crystal & space group & theory & result \\
\hline
Pt$_4$Au$_3$In & P4/mmm, No. 123 & DFT (r2SCAN) & unit-cell volume (Z = 1) 132.6 Å³; volume per atom 16.58 Å³ \\
Sr$_2$RuTaO$_6$ & P4/mmm, No. 123 & AM05 & unit-cell volume (Z = 1) 126.0 Å³ \\